orthorhombic Mg3V2O8(010) surface in Cmce, a half-occupied layer of MgO2 termination above VO2, from the bulk band edges; HSE; surface ionization energy 9.56 eV
trigonal Ti2VC2Si in P3m1; r2SCAN+SOC; density of states within about 0.4 eV of the Fermi level 0.341 states/eV per atom